Simulation summary

According to r2SCAN meta-GGA, HfNbSb (#62) has a product of resistivity and electron mean free path along the least favourable axis of 29.4 ×10⁻¹⁶ Ω m². At the HSE06 hybrid DFT level, Zn_Si in β-Si3N4 (remark: further charges may be stable) shows a (0/-1) thermodynamic transition level above the valence band edge of 0.74 eV, a (0/-1) thermodynamic transition level below the conduction band edge of 5.03 eV, a (-1/-2) thermodynamic transition level above the valence band edge of 1.55 eV and a (-1/-2) thermodynamic transition level below the conduction band edge of 4.22 eV. According to r2SCAN meta-GGA, Sr2SnS5 (#18) has a dNN(S–S) of 2.08 angstrom, a dNN(Sn–S) of 2.40 angstrom and a dNN(Sr–S) of 3.02 angstrom. According to r²SCAN+rVV10, HgCdS2 (Pnma) has a volume of 24.1 A^3/atom. According to r²SCAN+rVV10 with HSE06 band edges, a MgAl2O4(100)/ZnAl2Se4(100) junction has a VBO (MgAl2O4 relative to ZnAl2Se4) of -2.72 eV and a CBO (MgAl2O4 relative to ZnAl2Se4) of 1.32 eV. At the r2SCAN meta-GGA level, BaInIO6 (#149) (600 K) shows a median free path of the heat carriers of 11 nm, a median group speed of heat-conducting phonon modes of 2.3 km s⁻¹ and a median heat-carrier lifetime of 5.1 ps. According to r²SCAN + spin-orbit coupling, electrons in K2GeF6 (P-3m1) has a S (600 K, doping 1e+18 cm⁻³) of -530 μV K⁻¹, a S (600 K, doping 1e+19 cm⁻³) of -333 μV K⁻¹, a S (600 K, doping 1e+20 cm⁻³) of -152 μV K⁻¹ and a S (600 K, doping 1e+21 cm⁻³) of -41 μV K⁻¹. According to r2SCAN meta-GGA, CaRuO3 (#63) has an avg. Bader vol. (Ca) of 10.7 Å3, an avg. Bader vol. (Ru) of 10.8 Å3 and an avg. Bader vol. (O) of 11.4 Å3. According to r²SCAN+rVV10, LiCl5 (#8) has an energy above the convex hull of 41 meV/atom, an E_coh of 2.17 eV atom⁻¹ and a density ρ of 2.09 g/cc. According to r2SCAN meta-GGA, MgHf4Nb6Sn4C8 (#166) has a magnetic moment per atom of 0.00 μB/atom. At the r²SCAN+rVV10 level, Cs2GeBr2Cl4 (#139) shows an electron DOS effective mass of 0.53 m_0, a 300 K effective density of conduction-band states NC of 9.6e+18 cm⁻³, an energy distance from the lowest conduction band to the next of 4.36 eV, an effective mass of a hole (m*h) of 1.9 m_0, a mdh* of 4.6 m_0 and a valence band effective density of states Nv at room temperature of 2.4e+20 cm⁻³. At the r²SCAN+rVV10 level, Ho2O3(110) with a TiAlN2(001) [rock salt (100)] overlayer shows a shortest nearest-neighbor distance across the interface of 1.77 angstrom and an interfacial dipole of 1.99 eV. At the HSE06 hybrid DFT level, interstitial Nb in Mg3Nb2O8 (Cmce) shows a (+5/+4) thermodynamic transition level above the valence band edge of 2.32 eV, a (+5/+4) thermodynamic transition level below the conduction band edge of 3.79 eV, a (+2/+1) thermodynamic transition level above the valence band edge of 3.84 eV, a (+2/+1) thermodynamic transition level below the conduction band edge of 2.27 eV, a (+1/0) thermodynamic transition level above the valence band edge of 4.87 eV and a (+1/0) thermodynamic transition level below the conduction band edge of 1.25 eV. According to r2SCAN meta-GGA, TaAu2 (001) (#139) has a work function φ of 5.19 eV. According to r2SCAN meta-GGA, 6H-perovskite Ba3BiRu2O9 has a Ru quadrupolar coupling magnitude of 108 MHz and a max. NQR freq. (Ru) of 32.4 MHz. At the r²SCAN with HSE06 band edges level, Cl_O in PbAs2O6 (#162) (growth conditions giving the lowest defect formation energy) (remark: further charges may be stable) shows a ΔEf(q = +1) with the Fermi energy at the VBM of 0.47 eV, a ΔEf(q = 0) with the Fermi energy at the VBM of 3.36 eV and a ΔEf(q = -1) with the Fermi energy at the VBM of 5.81 eV. At the r2SCAN meta-GGA level, GaGeO3 (#162) shows an average electron effective mass of 0.28 m_0. At the HSEsol+SOC level, CsPbTlBr6 (P312) shows a calculated energy gap of 2.20 eV. According to r²SCAN+D3(BJ), Pb_As in As2O3 (#5) (substitution level 1/12) has a cell length a of 8.450 angstrom, a lattice constant b of 4.578 angstrom, a lattice parameter c of 5.268 angstrom, a mean distance between the dopant and its 3 nearest neighbours of 2.215 angstrom and a ΔV_atom/V_atom of 2.710 %. At the HISS level, Ca2La4Sn2CN (#139) shows a calculated energy gap of 0.00 eV. According to PET-OMAD-S (machine-learned potential), HfTe2 (#164) has a volume of 29.0 A^3/atom. At the DFT (PBEsol) level, AlInB4 (#51) (periodic 2/2 multilayer) shows a density of states within about 0.4 eV of the Fermi energy of 0.164 states/eV per atom, a GH of 78.44 GPa, a VRH Young's modulus of 203.2 GPa, a ν_VRH of 0.295, an aggregate compressional wave velocity VP of 7.249 km s⁻¹ and a speed of sound (shear waves, polycrystal) of 3.905 km s⁻¹. At the r2SCAN meta-GGA level, SrCdZn2S4 (#121) shows a formation energy per atom of -1.15 eV atom⁻¹. According to SOGGA11-X, cubic SrTiO3 (#221) has a calculated energy gap of 5.49 eV. As measured, SrTiO3 (Pm-3m) has a band gap of 3.2 eV (bulk). At the r2SCAN meta-GGA level, lithiotantite (LiTa3O8) (300 K) shows a phonon thermal conductivity of 3.3 W/(m·K), a phonon thermal conductivity of the isotopically pure crystal of 3.3 W/(m·K), a κL at 100 nm grain size of 2.4 W/(m·K), a thermal diffusivity due to phonons of 1.2 mm²/s, an isochoric volumetric heat capacity of 2.71 MJ/(m³ K) and a mode-heat-capacity-weighted average anharmonic linewidth as a percentage of frequency of 2.7. According to r2SCAN meta-GGA, Sr3Al2SnGe (#44) has a formation energy per atom of -0.60 eV atom⁻¹. At the r2SCAN meta-GGA level, CaMg2AsP (#156) (temperature: 300) shows a κL,c(300 K) from DFT (r2SCAN) + phonon BTE of 4.70 W/(m·K). According to r2SCAN meta-GGA, VFe4CoSi2 (#160) has a formation energy per atom of -0.31 eV atom⁻¹. At the r2SCAN meta-GGA level, Y4CoAl (#216) (remark: metallic, and in good metals electrons carry most of the heat) shows a B/G of 2.12, a speed of sound (longitudinal) of 4.38 km s⁻¹, a transverse elastic wave velocity vt of 2.36 km s⁻¹, an average sound velocity of 2.63 km s⁻¹, a θD of 269 K and a theoretical minimum κL of 0.59 W/(m·K). At the r²SCAN+U level, Co2FeF6 (#136) shows a volume of 11.9 A^3/atom. According to r2SCAN meta-GGA, Ca5Ni3 (#140) has a C11 of 62.5 GPa, a C12 of 23.9 GPa, a C13 of 28.8 GPa, a C33 of 54.3 GPa, a C44 of 15.9 GPa and a C66 of 21.1 GPa. According to r2SCAN meta-GGA, Mn2CrGeS6 (#146) (600 K) has a size of cubic forces relative to harmonic forces in per cent for classical thermal motion of 26, a 4ph percentage of the scattering rate of heat-carrying modes of 9 and a wave-like tunneling share of κL in percent of 23.